- Ga<sub>5</sub>P<sub>2</sub>As<sub>2</sub>Sb in R3m, No. 160, at 6 GPa: GAM lowest optical-branch frequency at the BZ center (negative for an imaginary mode) 41.68 1/cm
- ordered Sr<sub>0.5</sub>Ca<sub>0.5</sub>Sb<sub>2</sub> in P-1, No. 2, +1% biaxial strain in the (001) plane: PET-OMat-S (machine-learned potential) lowest optical-branch frequency at the BZ center (negative for an imaginary mode) 35.47 1/cm